Computed values

When Fe2O(CO3)2 (P2_1/c) is calculated with r²SCAN+U, the volume is 17.8 Å³/atom.